Simulation summary

C26H38N6S2 (space group P-1) / r2SCAN+rVV10 shifted to the HSE06 gap / refractive index at 589 nm (at 42° from b) 1.66 / refractive index at 589 nm (at 48° from a) 1.79 / refractive index at 589 nm (at 39° from c) 1.87
Mg2CdO3 (space group C2/c) / HSE06 / computed band gap 2.92 eV
Er2O2Se (space group P-3m1, trigonal) / r2SCAN (remark: 4f levels left out) / computed band gap 2.54 eV
Ti3GaC2 (space group P6_3/mmc, hexagonal) / r2SCAN / density 5.26 g/cm³ / energy above competing phases -9 meV/atom / cohesive energy 6.27 eV/atom / states at Fermi level 0.28 per eV per atom
Mg5AgIn8 (space group I-4, tetragonal) / r2SCAN / reflectance (450 nm) 83 % / reflectance (550 nm) 82 % / reflectance (633 nm) 82 % / reflectance (650 nm) 82 %
HgCd3Te4 (space group P-43m, cubic) / derived from AMSET without the carriers' screening of phonons (r2SCAN's bands fitted to HSE06's, with spin-orbit coupling), and from the phonons' Boltzmann equation (r2SCAN+rVV10) / peak figure of merit with holes at 600 K for the lattice scaled from 300 K 0.721
Cs6PbS4 (space group P63mc) / r2SCAN+rVV10 / gap slope with pressure 43.4 meV/GPa / computed gap slope with log volume -0.63 eV / computed least direct gap slope with log volume -0.97 eV / hydrostatic bulk modulus 14.5 GPa
spinel CdCr2Se4 (space group Fd-3m, cubic) / PBE+D3 (remark: D3 may have made this false) / net moment 0.86 μB per atom [observed: saturation moment per atom 0.854 μB (spinel)]